Calculated properties

PET-OMat-S (machine-learned potential) run on monoclinic Ta16AgAu in C2/m finished: cell volume V = 654.4 Å³, number of formula units Z = 2, volume per atom = 18.18 Å³
SCAN run on zinc-blende HgTe finished: cell volume V = 273.0 Å³, number of formula units Z = 4, volume per atom = 34.12 Å³
DFT-PBE run on orthorhombic Co3Ir in Pmm2 finished: cell volume V = 47.78 Å³, number of formula units Z = 1, volume per atom = 11.95 Å³
GFN1-xTB (tight binding) run on monoclinic Al2Ga2PAs3 in Pm finished: cell volume V (8 atoms) = 179.6 Å³